DFT results

Eu4Sm5Ga4 (I4/m) by PBE+U → cell volume V 784.2 Å³, number of formula units Z 2, volume per atom 30.16 Å³
ScInAlN3 (Imm2) by DFT (PBE) → conventional cell volume (Z = 2) 133.2 Å³
YHfRu2 (P4/mmm) by DFT (PBEsol) → unit cell volume 70.67 Å³, number of atoms in the cell 4
LaAlO3 (R-3) by DFT (PBEsol) → volume of the unit cell (hexagonal axes, 30 atoms) 369.7 Å³